[PET-OMat-S (machine-learned potential)] HfMnIr₂ (Fm3̄m): cell volume (Z = 4) = 255.8 Å³, volume per atom = 15.99 Å³
[PET-MAD-S 1.6 (machine-learned potential)] ZnAl2P2I2 (P1): cell volume = 385.6 Å³, number of formula units Z = 2, volume per atom = 27.55 Å³